Calculated properties

CaZn2Al5 (Immm) by r²SCAN → cell volume 292.3 Å³, number of formula units Z 2
CsRbLiInCl6 (F-43m) by MACE-MPA-0 (machine-learned potential) → volume of the unit cell 1132 Å³, number of atoms in the cell 40
sodium barium iron nitride NaBa2Fe2N3 (C2/c) by MACE-MPA-0 (machine-learned potential) → unit cell volume 584.3 Å³, number of formula units Z 4
Au-Cu-Sn compound AuCu3Sn4 (P-3m1) by MACE-MPA-0 (machine-learned potential) → volume of the unit cell (Z = 1) 163.6 Å³, volume per atom 20.45 Å³
Sc-Fe-Ru-Al compound Sc2Fe2RuAl (Cmcm) by r²SCAN → conventional cell volume (Z = 4) 376.6 Å³, volume per atom 15.69 Å³
niobium aluminum nitride NbAlN2 (I41/amd) by LDA → unit cell volume 153.1 Å³, number of atoms in the cell 16
trirutile-type Al2TeO6 by r2SCAN+U+rVV10 → unit cell volume 172.1 Å³, number of atoms in the cell 18, volume per atom 9.560 Å³
nickel tungsten oxide NiW2O7 (P2/c) by r2SCAN+U+rVV10 → cell volume 442.8 Å³, number of atoms in the cell 40
sodium hydride NaH (R3m) by GGA-PBEsol → unit-cell volume (hexagonal axes) 167.0 Å³, number of formula units Z 6
RbBaSrO6I (R3) by MACE-MPA-0 (machine-learned potential) → unit cell volume (hexagonal axes, 30 atoms) 573.7 Å³
Dy2BC (Cmcm) by r²SCAN → cell volume V 268.0 Å³, number of formula units Z 4, volume per atom 16.75 Å³
ordered Zr0.5Ti0.5GeSi (F222) by GGA-PBEsol → unit cell volume 380.4 Å³, number of atoms in the cell 24
CsCl-type TaW by r²SCAN → unit cell volume (2 atoms) 33.66 Å³
Ba2PbGeO5 (P21) by r²SCAN → volume of the conventional unit cell (18 atoms) 320.0 Å³, volume per atom 17.78 Å³
Ba5Ge3H (I4/mcm) by PET-OMAD-S (machine-learned potential) → unit-cell volume 1155 Å³, number of formula units Z 4
ordered AgBr0.5Cl1.5 (Pm) by HSE06+D3(BJ) → unit cell volume 145.2 Å³, number of atoms in the cell 6
potassium rubidium palladium oxide KRbPdO2 (C2/m) by r²SCAN → volume of the unit cell (20 atoms) 341.2 Å³
Ca-In-Zn compound CaIn3Zn (I4mm) by SevenNet-0 (machine-learned potential) → conventional cell volume (10 atoms) 258.9 Å³
A15 Nb3Ir by r²SCAN → cell volume V (Z = 2) 136.5 Å³, volume per atom 17.06 Å³
BaSrCa2Sb2O (Imm2) by HSE06 → volume of the conventional unit cell (Z = 2) 418.7 Å³
MgCdHgS3 (C2221) by SG4 → unit cell volume 579.8 Å³, number of atoms in the cell 24
cesium strontium tungsten oxide Cs2Sr2W3O12 (P213) by r²SCAN → volume of the unit cell (76 atoms) 1710 Å³
scandium platinum telluride Sc4PtTe (P21/m) by r²SCAN → unit cell volume 262.8 Å³, number of atoms in the cell 12
Ta-Al-Co-Cu compound TaAlCoCu3 (R3m) by PET-OMat-S (machine-learned potential) → unit cell volume (hexagonal axes, Z = 3) 235.6 Å³
InAl4Sb2As3 (I-4m2) by SevenNet-0 (machine-learned potential) → unit-cell volume 542.7 Å³, number of formula units Z 2
ordered Hf0.5Ti0.5NiSn (P-4m2) by GGA-PBEsol → unit cell volume 105.7 Å³, number of atoms in the cell 6
strontium yttrium scandium telluride SrYScTe4 (Pnma) by r2SCAN+rVV10 → unit cell volume 906.1 Å³, number of atoms in the cell 28
RbSnBr3 (Pm-3m) by PET-MAD-S 1.6+D3(BJ) (machine-learned potential) → volume of the unit cell 191.4 Å³, number of formula units Z 1
HfCuGeSi (P4/nmm) by GGA-PBEsol → unit-cell volume 122.6 Å³, number of atoms in the cell 8
copper tin oxide CuSnO2 (P4mm) by PBE+D3(BJ) (remark: doubtful) → conventional cell volume (4 atoms) 62.24 Å³
yttrium lutetium scandium oxide YLuSc2O6 (I-42m) by MACE-MPA-0+D3(BJ) (machine-learned potential) → volume of the unit cell 243.9 Å³, number of formula units Z 2
silver zinc indium oxide AgZn2InO4 (I-42m) by LDA → unit-cell volume (16 atoms) 211.9 Å³